compound; symmetry; case; method; remark; stable charge state for all Fermi levels in the gap [e]
zinc-blende GaAs; -; (In_{Ga} + In_{Ga}) complex; DFT-HSE06; shallow levels aren't counted; 0
diamond cubic Si; Fd-3m; Al on Si's site next to interstitial Cu; DFT-HSE06; shallow levels aren't counted; 0
Ge-I; -; (Ga_{Ge} + O_{i}) complex; DFT-HSE06; shallow levels aren't counted; -1
alpha-SnO; -; (Y_{Sn} + V_{Sn}) complex; DFT-HSE06; shallow levels aren't counted; -1
InGaZnO4; P2/m; (Mg_{Zn} + Sn_{Ga}) complex, ordered alloy structure; DFT-HSE06; shallow levels aren't counted; 1
wurtzite GaN; P63mc; Be on Ga's site next to interstitial Be; DFT-HSE06; shallow levels aren't counted; 1